{"compound": "L10 NiPd", "method": "mBEEF", "remark": "doubtful", "cell volume per atom [Å^3/atom]": 13.0}
{"compound": "ZrSc7Sn4 intermetallic", "space_group": "I-42m, No. 121", "method": "r2SCAN meta-GGA", "lowest zone-center optical phonon frequency (negative if imaginary) [cm^-1]": 85.40}
{"compound": "P63/m Nb3Te4(11-20) on P63/mmc Sc2O2S(0001)", "method": "r²SCAN+rVV10", "minimum atom–atom distance between film and substrate [Å]": 1.98, "interface dipole barrier [eV]": 0.78}
{"compound": "InP2Pd7Sb2", "space_group": "I4/mmm, No. 139", "method": "r2SCAN meta-GGA", "Sb 5s orbital occupancy per atom": 1.8, "EF-referenced center of mass of the occupied Sb 5s partial DOS [eV]": -9.18, "Sb 5p orbital occupancy per atom": 3.1, "EF-referenced center of mass of the occupied Sb 5p partial DOS [eV]": -3.19, "P 3p orbital occupancy per atom": 3.4, "EF-referenced center of mass of the occupied P 3p partial DOS [eV]": -4.03}
{"compound": "cadmium mercury sulfide (Cd2HgS3)", "space_group": "P3m1, No. 156", "system": "(11-20) facet, film thickness 4.1 Å", "method": "PBEsol+D3(BJ)", "theoretical lowest direct bandgap [eV]": 2.019}
{"compound": "terbium iron silicide (Tb2FeSi2)", "space_group": "C2/m, No. 12", "method": "r2SCAN meta-GGA", "average Tb Bader charge [e]": 1.41, "average Fe Bader charge [e]": -0.31, "average Si Bader charge [e]": -1.26}
{"compound": "rubidium uranium tantalum oxide (Rb2UTa3O12)", "space_group": "R-3m, No. 166", "method": "HSE06 hybrid DFT", "theoretical bandgap energy [eV]": 0.15}
{"compound": "(11-20)-oriented 3R-Cl2Zr surface", "space_group": "R3m, No. 160", "method": "r2SCAN meta-GGA", "surface energy per unit area [J m-2]": 0.92}
{"compound": "Ge5Pb3Se2Te6", "space_group": "Cm, No. 8", "system": "under uniaxial strain of -0.5% in the [100] direction", "method": "r2SCAN meta-GGA", "first-shell Ge bond distance (max.) [Å]": 3.461}
{"compound": "TaVNi intermetallic", "space_group": "Amm2, No. 38", "method": "r2SCAN meta-GGA", "cell volume per atom [Å^3/atom]": 13.7}
{"compound": "CaMgGa2", "space_group": "Pnma", "method": "r2SCAN meta-GGA", "main component Vzz of the EFG tensor at Ca [×10²¹ V/m²]": 1.16, "EFG asymmetry parameter η at the Ca site": 0.17, "Ca quadrupolar coupling constant CQ (absolute value) [MHz]": 1.15, "Ca NQR frequency ν_NQR (highest line) [MHz]": 0.245, "main component Vzz of the EFG tensor at Mg [×10²¹ V/m²]": 1.21, "EFG asymmetry parameter η at the Mg site": 0.68}
{"compound": "Ir2O12P5", "space_group": "C2/m, No. 12", "method": "DFT (PBEsol)", "avg. 1NN shell distance (P site) [Å]": 2.349}
{"compound": "rubidium thallium cadmium bromide (RbTlCdBr6)", "space_group": "P312, No. 149", "method": "r²SCAN+rVV10", "average Bader volume of Rb [Å³]": 29.7, "average Bader volume of Tl [Å³]": 19.6, "average Bader volume of Cd [Å³]": 17.0, "average Bader volume of Br [Å³]": 40.6}
{"compound": "ordered Zr0.5Ti0.5Br4", "space_group": "P2, No. 3", "method": "r²SCAN-L", "remark": "doubtful", "me* [mₑ]": 5.26}
{"compound": "Fe6Al3InSi6", "space_group": "P1", "method": "r2SCAN meta-GGA", "remark": "doubtful", "me* [mₑ]": 1.26}
{"compound": "C17H17ClN2O", "space_group": "P-1", "method": "r²SCAN+rVV10 shifted to the HSE06 gap", "n(589 nm) at 29° from the b axis": 1.64, "refractive index for 589 nm light polarised at an angle of 33° to the a-axis": 1.82, "589 nm refractive index for polarization 22° off the c-axis": 2.00}
{"compound": "tungsten niobium germanide (W2NbGe2)", "space_group": "P4/mbm, No. 127", "method": "DFT-LDA", "N(E) within ~0.2 eV of EF [states/eV per atom]": 0.764}
{"compound": "rubidium manganese oxide (RbMnO4)", "space_group": "Pnma, No. 62", "method": "r2SCAN meta-GGA", "Rb 4p orbital occupancy per atom": 6.0, "centre of gravity of the occupied Rb 4p states with respect to the top of the valence band [eV]": -7.73, "Mn 3d orbital occupancy per atom": 4.7, "centre of gravity of the occupied Mn 3d states with respect to the top of the valence band [eV]": -4.08, "O 2p orbital occupancy per atom": 4.6, "centre of gravity of the occupied O 2p states with respect to the top of the valence band [eV]": -1.90}
{"compound": "CaNi2Sn2", "space_group": "C2/m", "method": "r2SCAN meta-GGA", "C46 [GPa]": 4.4}
{"compound": "VWIr6 intermetallic", "space_group": "P-6m2, No. 187", "system": "spin-orbit: if heavy", "method": "Eliashberg theory (on r²SCAN's linear response, with PBEsol's spin-orbit correction)", "superconducting critical temperature Tc (isotropic Migdal–Eliashberg, r2SCAN, with any spin–orbit coupling correction) [K]": 0.0, "anisotropic Eliashberg Tc (r2SCAN, with any spin-orbit correction) [K]": 0.0, "r2SCAN electron-phonon coupling constant λ including any spin-orbit correction": 0.31, "ω_log (r2SCAN, with any SOC correction) [meV]": 19.5, "Sommerfeld constant from r2SCAN with any spin-orbit coupling correction included [mJ/(mol K²)]": 11.19, "λ⟨ω²⟩ [meV²]": 133}
{"compound": "barium copper oxide (Ba2CuO3)", "space_group": "Immm, No. 71", "system": "P_Cu, 20% P substitution", "method": "r2SCAN meta-GGA", "unit cell dimension a [Å]": 3.894, "unit-cell parameter b [Å]": 4.137, "lattice constant c [Å]": 13.51, "mean dopant-site bond length (CN = 4) [Å]": 1.542, "per-atom volume change ΔV/V0 [%]": 6.524}
{"compound": "Ca3(BH4)3(BO3)", "space_group": "Cmc21", "method": "r2SCAN meta-GGA", "cv at 298 K [J g⁻¹ K⁻¹]": 1.18}
{"compound": "Pr11Ni4In9 intermetallic", "space_group": "Cmmm, No. 65", "method": "r2SCAN meta-GGA", "cell volume per atom [Å^3/atom]": 26.3}
{"compound": "B4FeLi4Mn3O12", "space_group": "P1, No. 1", "method": "r²SCAN+U shifted to the HSE06 gap", "photon energy hν at the 1 per micron onset of direct absorption [eV]": 5.00, "theoretical optical absorption onset relative to Eg [eV]": 1.11, "photon energy hν at the 10 per micron onset of direct absorption [eV]": 6.15, "α_dir(589 nm) [per μm]": 0.00, "ideal solar cell efficiency for a 0.5 μm thick absorber with direct absorption only [%]": 0.0}